DFT results

a Ho contact on AlGaSb₂(001) was studied in r2SCAN, where its interface energy equals -2.29 J/m^2.

A Gd-on-Zn substitution in Zn₂Rb₂AsP (space group No. 187) (1c site (1/3, 2/3, 0), most favorable growth conditions for the defect) was studied in r2SCAN+rVV10 with HSE06 band edges (remark: further charges may be stable), where its charge-state +1 formation energy (EF at the VB maximum) equals 1.74 eV, its charge-state 0 formation energy (EF at the VB maximum) equals 2.50 eV and its charge-state -1 formation energy (EF at the VB maximum) equals 4.30 eV.

AgYTe₂ (space group No. 113) was studied in SCAN+rVV10, where its atomic volume equals 29.2 A^3/atom.

Within r2SCAN, ZrCu₃LiTe₄ (space group No. 215) (shear strain of +1.2% between the [001] and [110] directions) is found to have a median energy of optical transitions of 4.170 eV, an E_strained − E_unstrained of 0.236 meV atom⁻¹ and a shear stress of 0.211 GPa.

The (-112) surface plane of Sn₄TiO₁₀ (space group No. 2) (outermost layer 5 O, subsurface Ti₂Sn₈O₁₀) was studied in r2SCAN, where its E − E_VBM of occupied surface states equals 0.31 eV, its unoccupied surface-state position below the conduction band edge equals 0.74 eV and its isotropic part of the surface stress tensor (positive for tension) equals 0.8 N/m.

Within HSE06, CrGaCdO₄ (space group No. 74) is found to have a theoretical band-gap energy of 3.40 eV.

Within HSE06, GaSrS₃ (space group No. 2) is found to have a theoretical band-gap energy of 3.43 eV.

Within HSE06, delafossite AlAgO₂ (space group No. 166) (uniaxial [1-100] strain of -1.5%) is found to have a theoretical minimum direct band gap of 4.146 eV.

The (20-21) surface plane of HP-SnPdLa was studied in r2SCAN, where its surface energy σ equals 1.03 J/m^2.

Within r2SCAN+rVV10, non-crystalline niobium hafnium oxide (Hf/(Nb+Hf) = 0.45) (remark: a learned potential made the glass; this method failed its lab check; its conductivities tend to be low) is found to have an Allen–Feldman thermal conductivity κAF at 300 K of 0.720 W m⁻¹ K⁻¹ and a coefficient of thermal diffusivity at 300 K of 0.319 mm²/s.

Within r2SCAN, Gd₂BO₃F₃ (space group No. 14) is found to have a gadolinium 5d occupation number per atom of 1.0, a VBM-referenced center of mass of the occupied Gd 5d partial DOS of -3.50 eV, a gadolinium 4f occupation number per atom of 7.1, a VBM-referenced center of mass of the occupied Gd 4f partial DOS of -2.37 eV, a boron 2p occupation number per atom of 1.0 and a VBM-referenced center of mass of the occupied B 2p partial DOS of -4.44 eV.

Within r2SCAN, Nb₄Ta₂C₃S₃ (space group No. 15) is found to have a worst-axis ρ0λ of 38.7 ×10⁻¹⁶ Ω m².